DFT results

Task: estimate the r²SCAN result for InCrFBrCl (Pmm2) (2 + 2 superlattice).
Answer: average bond length from Cl to its 2 closest atoms 2.608 angstrom